DFT results

r2SCAN meta-GGA predicts that Ba4N2Se [Cmcm] has a calculated density of 5.43 g cm⁻³ and a cohesive energy per atom of 3.94 eV per atom. r²SCAN+rVV10 gives tetragonal Al2CuRe2 [I4/mmm] a calculated density of 11.91 g cm⁻³, an E_hull (compound itself excluded from the hull) of 24 meV/atom, a cohesive energy per atom of 5.80 eV per atom and a DOS at EF of 0.35 per eV per atom. r2SCAN meta-GGA gives tetragonal Al4Ni3Sc2Si6 [I4/mmm] a calculated density of 4.03 g cm⁻³, an E_hull (compound itself excluded from the hull) of 45 meV/atom, a cohesive energy per atom of 4.80 eV per atom and a DOS at EF of 0.21 per eV per atom. r2SCAN meta-GGA gives rhombohedral BiCuF6 [R-3] a calculated density of 7.21 g cm⁻³ and a cohesive energy per atom of 3.48 eV per atom. r²SCAN+rVV10 predicts that orthorhombic BiO2Tl [Pmc21] has a calculated density of 9.41 g cm⁻³, an E_hull (compound itself excluded from the hull) of 79 meV/atom and a cohesive energy per atom of 3.68 eV per atom. r2SCAN meta-GGA predicts that KPtAs [P63/mmc] has a calculated density of 6.59 g cm⁻³, an E_hull (compound itself excluded from the hull) of 14 meV/atom, a cohesive energy per atom of 3.65 eV per atom and a DOS at EF of 0.74 per eV per atom. r²SCAN+U gives monoclinic BrFeI5Th [C2/m] a calculated density of 4.47 g cm⁻³ and an E_hull (compound itself excluded from the hull) of 46 meV/atom. r2SCAN meta-GGA gives YNb7Zn2 [P4/mmm] a calculated density of 7.85 g cm⁻³, an E_hull (compound itself excluded from the hull) of 69 meV/atom, a cohesive energy per atom of 5.26 eV per atom and a DOS at EF of 1.24 per eV per atom. r²SCAN+rVV10 predicts that triclinic Cl8OOs2 [P-1] has a calculated density of 4.46 g cm⁻³ and a cohesive energy per atom of 3.50 eV per atom. DFT (PBE) predicts that rhombohedral B8La [R-3m] has a calculated density of 4.90 g cm⁻³, an E_hull (compound itself excluded from the hull) of 355 meV/atom, a cohesive energy per atom of 6.11 eV per atom and a DOS at EF of 0.17 per eV per atom. DFT (PBE) predicts that rhombohedral Ta6TiW [R3m] has a calculated density of 15.37 g cm⁻³, an E_hull (compound itself excluded from the hull) of 22 meV/atom, a cohesive energy per atom of 7.81 eV per atom and a DOS at EF of 1.28 per eV per atom. r2SCAN meta-GGA gives tetragonal BaP2SiZn4 [P4/mmm] a calculated density of 5.19 g cm⁻³, a cohesive energy per atom of 2.87 eV per atom and a DOS at EF of 0.124 per eV per atom. r²SCAN+rVV10 predicts that trigonal BrEu2F3 [P-3m1] has a calculated density of 6.83 g cm⁻³, an E_hull (compound itself excluded from the hull) of 41 meV/atom and a cohesive energy per atom of 5.19 eV per atom. vdW-DF3-opt2 gives orthorhombic BrInO [Pmmn] a calculated density of 5.43 g cm⁻³ and an E_hull (compound itself excluded from the hull) of -1 meV/atom. r2SCAN meta-GGA gives hexagonal Pt3Si2Sr [P6/mmm] a calculated density of 11.45 g cm⁻³, a cohesive energy per atom of 5.59 eV per atom and a DOS at EF of 0.60 per eV per atom. r2SCAN meta-GGA gives orthorhombic Co3K2S4 [Ibam] a calculated density of 3.29 g cm⁻³, an E_hull (compound itself excluded from the hull) of -22 meV/atom and a cohesive energy per atom of 3.92 eV per atom.